{"formula": "CsK2OsBr8", "sg": "P2/m", "case": "189Os Mössbauer spectrum", "xc": "r²SCAN+rVV10", "Os isomer shift relative to a ¹⁸⁹Ir source [mm/s]": 1.11}
{"formula": "Os2ThGe2", "sg": "I4/mmm, #139", "case": "189Os Mössbauer spectrum", "xc": "DFT (r2SCAN)", "Os isomer shift relative to a ¹⁸⁹Ir source [mm/s]": 0.63}
{"formula": "double perovskite OsLa2LiO6", "case": "189Os Mössbauer spectrum", "xc": "DFT (r2SCAN)", "Os isomer shift relative to a ¹⁸⁹Ir source [mm/s]": -0.22}
{"formula": "OsCoCaO6", "sg": "P312, #149", "case": "189Os Mössbauer spectrum", "xc": "DFT (r2SCAN)", "Os isomer shift relative to a ¹⁸⁹Ir source [mm/s]": -1.70}